Calculated properties

With r2SCAN meta-GGA, we obtain for RbKCl2F12 (R-3, rhombohedral) a volume of the conventional unit cell (hexagonal axes) of 692.0 Å³ and a number of formula units Z of 3.

Calculations on titanium(IV) carbide (P63/mmc, hexagonal) with GFN1-xTB (tight binding) yield a volume of the conventional unit cell of 46.32 Å³ and a number of formula units Z of 2.

With r2SCAN+rVV10, we obtain for AgAuTe (P21/c) a volume of the conventional unit cell (Z = 4) of 278.6 Å³.

Calculations on DyBi2O4Br (P4/mmm) with r2SCAN meta-GGA yield a volume of the conventional unit cell of 139.3 Å³, a number of atoms in the cell of 8 and a volume per atom of 17.41 Å³.

With PET-OMat-S (machine-learned potential), we obtain for ordered K0.2Na0.8Br (Immm, orthorhombic) a volume of the conventional unit cell (20 atoms) of 593.2 Å³ and a volume per atom of 29.66 Å³.

With r2SCAN+rVV10, we obtain for cadmium monoxide (P42/mnm, tetragonal) a volume of the conventional unit cell (8 atoms) of 133.5 Å³.

With r2SCAN+D3(BJ), we obtain for Ta4Se9S3 (Pm) a volume of the conventional unit cell of 332.5 Å³ and a number of formula units Z of 1.

Calculations on U8PtSb8Te7 (I4mm) with r2SCAN+rVV10 yield a volume of the conventional unit cell of 1357 Å³, a number of formula units Z of 2 and a volume per atom of 28.27 Å³.

With r2SCAN meta-GGA, we obtain for Ba6PdHg3 (Immm) a volume of the conventional unit cell (Z = 4) of 1600 Å³.

With r2SCAN meta-GGA, we obtain for Ag4HgP12 (P21/c) a volume of the conventional unit cell of 671.5 Å³ and a number of formula units Z of 2.

With HSEsol, we obtain for RbK2Cd3Sb3 (P-6m2, hexagonal) a volume of the conventional unit cell (9 atoms) of 311.6 Å³.

Calculations on K4SrCl6 (R-3c) with r2SCAN+rVV10 yield a volume of the conventional unit cell (hexagonal axes) of 1985 Å³ and a number of atoms in the cell of 66.